DFT results

When Fe1 Ni1 O5 P1 in Pnma, no. 62 is calculated with r2SCAN+U, the c_V(298 K) is 0.605 J/g·K.
We ran r2SCAN on Al1 C1 Nb2 in R3̄m, no. 166 (biaxially strained by +3% in the (0001) plane) and found that its volume per atom is 15.4 Å³/atom.
We ran r2SCAN on Ag1 F6 Ga1 Mg1 in P3̄1c, no. 163 and found that its bulk elastic modulus is 57 GPa.
When Cr1 Nb5 in Cmmm, no. 65 (biaxially strained by +2% in the (001) plane) is calculated with r2SCAN-L, the theoretical electronic band gap is 0.00 eV.
We ran r2SCAN on CdHgS2 in P-4m2 (2 + 2 superlattice) and found that its density is 6.090 g/cm3, its average nearest-neighbour interatomic distance is 2.552 Å, its length of lattice vector a is 4.178 Å, its c lattice constant is 11.78 Å, its mean interatomic distance between cadmium and its 4 nearest neighbouring atoms is 2.546 Å and its mean interatomic distance between mercury and its 4 nearest neighbouring atoms is 2.566 Å.
When electrons in TmCuPb in P63mc is calculated with r2SCAN+SOC (remark: The undoped crystal's own electrons and holes change the coefficient by 10 μV/K or more up to 10²¹ per cm³ at 300 K, up to 10²¹ at 600 K and up to 10²¹ at 900 K, and the second set's often at heavier doping and lower temperature too. Those values hang on the overlap, and on giving electrons and holes the same relaxation time. r2SCAN can close a real gap. In the DFT code and without spin-orbit coupling, HSE06 gives these bands no gap), the peak τ-scaled power factor σS²/τ at 300 K is 1.9 ×10¹⁰ W/(m K² s), the peak τ-scaled power factor σS²/τ at 600 K is 7.7 ×10¹⁰ W/(m K² s) and the peak τ-scaled power factor σS²/τ at 900 K is 16 ×10¹⁰ W/(m K² s).
When Ge1 Pt1 Se1 in P2₁3, no. 198 is calculated with PET-MAD-S 1.6 (machine-learned potential), the bulk elastic modulus is 128 GPa.
We ran r2SCAN+rVV10 on an orthorhombic LaYO₃(001)/tetragonal CuAlSe₂(101) junction and found that its ideal work of separation is 1.58 J/m², its minimum interfacial distance is 1.73 Å and its interface dipole potential is -1.76 eV.